DFT results

Within r²SCAN, Ti5CO2N2 (R-3m) is found to have a rigidity modulus of 138 GPa and a modulus of elasticity of 348 GPa. Within r²SCAN, chalcopyrite-type zinc silicon diphosphide (remark: signs depend on the cell's orientation) is found to have a r41^el of -2.32 pm/V and a r63^el of -2.34 pm/V. Within r²SCAN, CaPd5P (P4/mmm) (remark: metallic, and in good metals electrons carry most of the heat) is found to have a B/G of 2.77, a longitudinal speed of sound of 4.76 km s⁻¹, a transverse speed of sound of 2.35 km s⁻¹, an average acoustic velocity of 2.64 km s⁻¹, a Debye temperature θD of 311 K and a κL,min of 0.83 W/mK. Na2HPS4 (P1) was studied in GGA-PBEsol, where its formation energy per atom equals -0.67 eV atom⁻¹.